monoclinic SrPbBiTaO₆ (space group Cm)
functional: DFT (PBEsol)
unit cell volume (Z = 2): 330.8 Å³